DFT results

- Ca2SnO4 (space group Pbam): HSE06 computed minimum direct energy gap 4.582 eV [lab value: band gap = 5.05 eV]
- InTaO4 (space group Cmmm): HSE06 computed minimum direct energy gap 4.076 eV